rhombohedral Ba8Au3Zn (R-3m, #166) by r²SCAN+rVV10 -> Zn local moment -0.12 μB
Nb3NiN (Cmcm) by r²SCAN -> Ni local moment 0.12 μB
rhombohedral Nb3CrFe8 (R3m, #160) by r²SCAN -> Cr local moment 2.99 μB
rhombohedral Li3PuS3 (R-3, #148) by r²SCAN -> Pu local moment 4.73 μB, S local moment -0.04 μB
orthorhombic Ca3MnN4 (Pnma, #62) by r²SCAN -> Mn local moment 0.83 μB
rhombohedral MnCr2TiO6 (R3, #146) by r²SCAN+U -> Mn local moment -4.06 μB
tetragonal Nb2FePt (P4/mmm, #123) by r²SCAN -> Nb local moment -0.12 μB, Fe local moment 1.93 μB, Pt local moment -0.06 μB
tetragonal TiFe6Ga (P4/mmm, #123) by r²SCAN -> Ti local moment -0.94 μB, Ga local moment -0.14 μB
CrFe4Pd15 (P4/mmm) by r²SCAN -> Cr local moment -3.46 μB
tetragonal BiNpO4 (P4/mmm, #123) by r²SCAN -> Np local moment 1.98 μB, O local moment -0.06 μB
tetragonal La4Rh (I4_1/amd, #141) by r²SCAN -> La local moment 0.05 μB
rhombohedral Co2Te3 (R-3c, #167) by r²SCAN -> Co local moment 1.14 μB, Te local moment -0.05 μB
KYbP2O7 (P21/c) by r²SCAN -> Yb local moment 0.95 μB
tetragonal CrCoRu2 (P4/mmm, #123) by r²SCAN -> Cr local moment -2.56 μB, Co local moment 1.57 μB, Ru local moment 0.79 μB
tetragonal Mn2FeSnN (P4/mmm, #123) by r²SCAN -> Fe local moment 2.44 μB, N local moment 0.03 μB
orthorhombic NiRh2Cu (Pmm2, #25) by r²SCAN -> Ni local moment 0.85 μB, Cu local moment 0.10 μB
Cs2NaUOF5 (I4mm) by r²SCAN+U -> U local moment 1.51 μB, O local moment -0.07 μB
monoclinic Cs2Ac2USe6 (C2/m, #12) by r²SCAN+rVV10 -> U local moment 1.99 μB
trigonal Rh2PtGa3 (P-3m1, #164) by r²SCAN -> Pt local moment 0.08 μB
V2MnRu (P4/mmm) by r²SCAN -> V local moment 1.47 μB, Mn local moment -2.75 μB, Ru local moment -0.45 μB
monoclinic BaCaVO(PO4)2 (P2_1/c, #14) by r²SCAN+U -> V local moment 0.72 μB
monoclinic LiCeP4O12 (C2/c, #15) by r²SCAN+U -> Ce local moment 0.95 μB
Cu2NiF6 (C2/m) by r²SCAN+U -> Cu local moment 0.76 μB, Ni local moment -1.73 μB
monoclinic Cs2NpO2Cl4 (C2/m, #12) by r²SCAN+rVV10 -> Np local moment 0.82 μB, O local moment -0.04 μB